crystal	space group	theory	result
BaLaO₆Ti₂	P4/mmm, tetragonal	optPBE-vdW	volume of the conventional unit cell (10 atoms) 127.6 Å³
Nb8Si	Cmcm	r2SCAN meta-GGA	conventional cell volume 2529 Å³; number of formula units Z 16
AlFePt₂	I4/mmm, tetragonal	r2SCAN meta-GGA	unit cell volume 112.6 Å³; number of formula units Z 2
zinc-blende InSb	F-43m	r2SCAN+rVV10	cell volume (8 atoms) 278.1 Å³; volume per atom 34.76 Å³
AgBr₆Cs₂In	P4/mmm, tetragonal	HSEsol	cell volume 330.0 Å³; number of atoms in the cell 10
BiO₃Sc	P2₁/c, monoclinic	SevenNet-0 (machine-learned potential)	cell volume 288.9 Å³; number of formula units Z 4
AgAu₇Hf	Fmm2, orthorhombic	DFT (PBEsol)	volume of the unit cell (36 atoms) 623.2 Å³
Cd₂MgO₃SZn	Pm, monoclinic	DFT (PBEsol)	conventional cell volume (Z = 1) 124.7 Å³